DFT results

When Rb<sub>3</sub>AuS<sub>2</sub> (space group R-3c) is calculated with r²SCAN with spin–orbit coupling, the r2SCAN band gap with spin-orbit coupling is 2.60 eV. When YRh<sub>4</sub>Al<sub>8</sub> (space group I4/mmm) is calculated with DFT (r2SCAN), the width of the energy range where the principal components of Re ε differ in sign is 0.00 eV and the average interband ε₂ between 800 and 2500 nm is 49. When MgInSb (space group Pnma) is calculated with r²SCAN+rVV10, the number of electrons in occupied 5s states per In atom is 1.6, the In 5s-band center vs. VBM (occupied states) is -4.45 eV, the number of electrons in occupied 5p states per In atom is 1.7, the number of electrons in occupied 5s states per Sb atom is 1.7, the Sb 5s-band center vs. VBM (occupied states) is -9.47 eV and the number of electrons in occupied 5p states per Sb atom is 4.3. We ran DFT (r2SCAN) on Gd3ScO6 (space group Cmc21) and found that its CBM effective mass is 4.30 m_e. When GeTe(111) [Fm-3m] covered by Cu<sub>2</sub>ZnSiS<sub>4</sub>(010) [Pmn2<sub>1</sub>] is calculated with r²SCAN+rVV10 with HSE06 band edges, the VBO (Cu<sub>2</sub>ZnSiS<sub>4</sub> relative to GeTe) is -1.31 eV and the CBO (Cu<sub>2</sub>ZnSiS<sub>4</sub> relative to GeTe) is 1.11 eV. When Ga-site Mg (Mg<sub>Ga</sub>) in AgCuInGaTe<sub>4</sub> (space group I-4) (growth conditions giving the lowest defect formation energy) is calculated with r²SCAN+rVV10 with HSE06 band edges, the formation energy E<sub>f</sub> of the defect with charge 0 for a Fermi level at the top of the valence band is 0.71 eV and the formation energy E<sub>f</sub> of the defect with charge -1 for a Fermi level at the top of the valence band is 0.73 eV. When Li<sub>5</sub>MgAu<sub>6</sub> (space group P2/m) is calculated with DFT (r2SCAN), the volume-normalised absorption cross-section of a small spherical particle in water over 400–700 nm is 14 μm²/μm³ and the volume-normalised absorption cross-section of a small spherical particle in water over 700–1350 nm is 2.9 μm²/μm³. We ran DFT (r2SCAN) on ScVPt<sub>2</sub>Sn<sub>2</sub> (space group Pmn2<sub>1</sub>) and found that its number of electrons in occupied 5s states per Sn atom is 1.4, its Sn 5s-band center vs. VBM (occupied states) is -7.69 eV, its number of electrons in occupied 5p states per Sn atom is 3.0 and its Sn 5p-band center vs. VBM (occupied states) is -2.91 eV. When uvarovite garnet Ca<sub>3</sub>Cr<sub>2</sub>Si<sub>3</sub>O<sub>12</sub> is calculated with r²SCAN+D3 (remark: in its own antiferromagnetic order), the net magnetization is 0.00 μB/atom. We ran optB88-vdW on Li<sub>2</sub>SnPbSe<sub>3</sub> (space group Cm) and found that its CBM effective mass is 0.22 m_e. When ZrSn<sub>2</sub>Se<sub>6</sub> (space group C2/m) is calculated with vdW-DF2, the mean density of states in a window of roughly ±0.2 eV centred on E<sub>F</sub> is 0.268 states/eV per atom. When LaMgCuGe<sub>2</sub> (space group I-4m2) is calculated with DFT (r2SCAN), the volume-normalised absorption cross-section of a small spherical particle in water over 400–700 nm is 13 μm²/μm³ and the volume-normalised absorption cross-section of a small spherical particle in water over 700–1350 nm is 5.9 μm²/μm³. We ran DFT (r2SCAN) on CdSiAsP (space group I2<sub>1</sub>2<sub>1</sub>2<sub>1</sub>) and found that its V<sub>zz</sub> at the Cd nucleus is 6.21 ×10²¹ V/m², its Cd-site field-gradient asymmetry parameter is 0.29, its V<sub>zz</sub> at the Si nucleus is -0.20 ×10²¹ V/m², its Si-site field-gradient asymmetry parameter is 0.67, its V<sub>zz</sub> at the As nucleus is -12.4 ×10²¹ V/m² and its As-site field-gradient asymmetry parameter is 0.89. We ran MACE-MPA-0 (machine-learned potential) on a neutral N monovacancy (V<sub>N</sub>) in MgSc<sub>3</sub>N (space group Pm-3m) (35-site supercell, all Δμ = 0 relative to the elemental phases) and found that its defect formation enthalpy ΔH<sub>f</sub> is 4.07 eV. We ran DFT (r2SCAN) on Mg<sub>14</sub>GaSn (space group P4/mmm) and found that its Fermi-level density of states is 0.34 per eV per atom. We ran EAM (force field) on FePt<sub>8</sub> (space group I4/mmm) and found that its average volume per atom is 14.5 Å3/atom.